At the r2SCAN meta-GGA level, orthorhombic BaSr₄Sc [#38] shows a cell volume (Z = 2) of 598.0 Å³.

At the rigid-ion Morse (force field) level, ilmenite-type MnSnO₃ shows a volume of the unit cell (hexagonal axes) of 364.8 Å³ and a number of atoms in the cell of 30.